{"formula": "CuCd2ZnO4", "sg": "P3m1", "xc": "DFT (PBEsol)", "cell volume V [Å³]": 109.8, "number of formula units Z": 1}
{"formula": "Ba5SrTe2O12", "sg": "I41/a", "xc": "r2SCAN+rVV10", "cell volume V [Å³]": 2605, "number of formula units Z": 8, "volume per atom [Å³]": 16.28}
{"formula": "AgGa3Al4", "sg": "Imm2", "xc": "r2SCAN meta-GGA", "cell volume V [Å³]": 279.0, "number of formula units Z": 2}
{"formula": "Co2Al3", "sg": "P-3m1", "xc": "MEAM (force field)", "cell volume V (5 atoms) [Å³]": 68.17}
{"formula": "Cd6S3Se2Te", "sg": "P31m", "xc": "r2SCAN meta-GGA", "cell volume V (12 atoms) [Å³]": 336.5}
{"formula": "Y5Zn2", "sg": "C2/c", "xc": "r2SCAN meta-GGA", "cell volume V [Å³]": 783.4, "number of atoms in the cell": 28}
{"formula": "Ba2GaSnS5", "sg": "Cmc2_1", "xc": "r2SCAN+rVV10", "cell volume V [Å³]": 922.0, "number of atoms in the cell": 36}
{"formula": "rock-salt ZrS", "sg": "Fm-3m", "xc": "MACE-MPA-0 (machine-learned potential)", "cell volume V [Å³]": 143.6, "number of atoms in the cell": 8}